First-principles data

| Formula | Theory | Remark | Result |
|---|---|---|---|
| vertical HfNBr/SnS heterostructure of monolayers | r2SCAN+rVV10 with HSE06 band edges | this method failed a lab check: barrier for holes | valence band offset Ev(SnS) − Ev(HfNBr) 1.954 eV |
| vertical PtSe2/Sb2Te3 heterostructure of monolayers | r2SCAN+rVV10 with HSE06 band edges | this method failed a lab check: barrier for holes | valence band offset Ev(Sb2Te3) − Ev(PtSe2) 0.572 eV |
| vertical PtSeTe/PtSSe heterostructure of monolayers | r2SCAN+rVV10 with HSE06 band edges | this method failed a lab check: barrier for holes | valence band offset Ev(PtSSe) − Ev(PtSeTe) -1.06 eV |
| vertical PtSeTe/W0.75Mo0.25S2 heterostructure of monolayers | r2SCAN+rVV10 with HSE06 band edges | this method failed a lab check: barrier for holes | valence band offset Ev(Mo0.25W0.75S2) − Ev(PtSeTe) -1.06 eV |